Simulation summary

| Formula | Symmetry | Functional | Cell volume (8 atoms) [Å³] |
|---|---|---|---|
| Sc3Sn | P63/mmc | r2SCAN | 182.3 |